r2SCAN predicts that Sc$_{2}$Ag$_{2}$In (P4/mbm) has a wavelength (dip in reflectance) of 400 nm and a reflectance (dip in reflectance) of 42 %.
r2SCAN gives Mg4RhIn3 (P4/mmm) a wavelength (dip in reflectance) of 520 nm and a reflectance (dip in reflectance) of 68 %.
r2SCAN gives ScMg$_{2}$Hf (P4mm) a wavelength (dip in reflectance) of 650 nm and a reflectance (dip in reflectance) of 59 %.
r2SCAN predicts that SrMg$_{2}$Pt$_{2}$ (I4/mmm) has a wavelength (dip in reflectance) of 650 nm and a reflectance (dip in reflectance) of 45 %.